First-principles data

compound  space group  system  method  maximum first-shell S–neighbour separation r_max [angstrom]
In2Ga2SSe3  Pm, #6  (001) in-plane biaxial strain of -1.2%  HSE06+D3  2.542